Simulation summary

Calculations on Zr4GaGeC2 in P-6m2 with DFT-r2SCAN (remark: metallic, and in good metals electrons carry most of the heat) yield a carrier thermal conductivity LσT at room temperature calculated with PBEsol of 29 W/m·K, a ratio of bulk modulus to shear modulus of 1.52, a longitudinal sound velocity of 6.42 km s⁻¹, a speed of sound (transverse waves) of 3.80 km s⁻¹, an average speed of sound of 4.21 km s⁻¹, a ΘD of 490 K and a minimal lattice thermal conductivity (k_min) of 1.2 W/m·K.
Calculations on ordered W₀.₄Mo₀.₆ in I4/mmm with DFT-r2SCAN (remark: metallic, and in good metals electrons carry most of the heat) yield a Wiedemann–Franz estimate of κe at room temperature of 130 W/m·K, a ratio of bulk modulus to shear modulus of 2.08, a longitudinal sound velocity of 5.89 km s⁻¹, a speed of sound (transverse waves) of 3.19 km s⁻¹, an average speed of sound of 3.56 km s⁻¹, a ΘD of 423 K and a minimal lattice thermal conductivity (k_min) of 1.1 W/m·K.
Calculations on Ir1 Si2 Zr2 in P4/mbm with DFT-r2SCAN (remark: metallic, and in good metals electrons carry most of the heat) yield a Wiedemann–Franz estimate of κe at room temperature of 9.4 W/m·K, a ratio of bulk modulus to shear modulus of 1.69, a longitudinal sound velocity of 6.24 km s⁻¹, a speed of sound (transverse waves) of 3.59 km s⁻¹, an average speed of sound of 3.98 km s⁻¹, a ΘD of 465 K and a minimal lattice thermal conductivity (k_min) of 1.1 W/m·K.
Calculations on Co3 Fe5 in P4/mmm with DFT-r2SCAN (remark: metallic, and in good metals electrons carry most of the heat) yield a carrier thermal conductivity LσT at room temperature calculated with PBEsol of 290 W/m·K, a ratio of bulk modulus to shear modulus of 1.78, a longitudinal sound velocity of 6.52 km s⁻¹, a speed of sound (transverse waves) of 3.70 km s⁻¹, an average speed of sound of 4.11 km s⁻¹, a ΘD of 543 K and a minimal lattice thermal conductivity (k_min) of 1.5 W/m·K.
With DFT-r2SCAN, we obtain for HfTiSi in P-62m (remark: metallic, and in good metals electrons carry most of the heat) a Wiedemann–Franz estimate of κe at room temperature of 27 W/m·K, a ratio of bulk modulus to shear modulus of 1.56, a longitudinal sound velocity of 5.84 km s⁻¹, a speed of sound (transverse waves) of 3.43 km s⁻¹, an average speed of sound of 3.80 km s⁻¹, a ΘD of 440 K and a minimal lattice thermal conductivity (k_min) of 1.1 W/m·K.
Calculations on C3 Si1 Zr4 in P6₃/mmc with DFT-r2SCAN (remark: metallic, and in good metals electrons carry most of the heat) yield a Wiedemann–Franz estimate of κe at room temperature of 25 W/m·K, a ratio of bulk modulus to shear modulus of 1.39, a longitudinal sound velocity of 7.76 km s⁻¹, a speed of sound (transverse waves) of 4.70 km s⁻¹, an average speed of sound of 5.20 km s⁻¹, a ΘD of 632 K and a minimal lattice thermal conductivity (k_min) of 1.6 W/m·K.
With DFT-r2SCAN, we obtain for N2 Ti1 Y1 in R3̄m (remark: metallic, and in good metals electrons carry most of the heat) a Wiedemann–Franz estimate of κe at room temperature of 35 W/m·K, a ratio of bulk modulus to shear modulus of 1.42, a longitudinal sound velocity of 8.58 km s⁻¹, a speed of sound (transverse waves) of 5.17 km s⁻¹, an average speed of sound of 5.71 km s⁻¹, a ΘD of 749 K and a minimal lattice thermal conductivity (k_min) of 2.0 W/m·K.
Calculations on Al2 C1 Hf4 N1 in P3̄m1 with DFT-r2SCAN (remark: metallic, and in good metals electrons carry most of the heat) yield a Wiedemann–Franz estimate of κe at room temperature of 30 W/m·K, a ratio of bulk modulus to shear modulus of 1.36, a longitudinal sound velocity of 5.46 km s⁻¹, a speed of sound (transverse waves) of 3.32 km s⁻¹, an average speed of sound of 3.67 km s⁻¹, a ΘD of 433 K and a minimal lattice thermal conductivity (k_min) of 1.1 W/m·K.